Computed values

rhombohedral Tl2CeU3O12 (R-3m, no. 166) was studied in r²SCAN, where its hull distance equals 72 meV atom⁻¹, its crystal binding energy relative to isolated atoms equals 6.16 eV per atom, its density ρ equals 6.67 g/cm3 and its formation energy with SOC equals -2.921 eV per atom.
orthorhombic CsCoUS3 (Cmcm, no. 63) was studied in r2SCAN+rVV10, where its hull distance equals 0.0 meV atom⁻¹, its crystal binding energy relative to isolated atoms equals 4.96 eV per atom, its density ρ equals 5.63 g/cm3 and its formation energy with SOC equals -1.459 eV per atom.